C₄FNb₃Ta₂ (Cm, monoclinic), spin-restricted / r2SCAN meta-GGA / formation energy per atom -0.88 eV atom⁻¹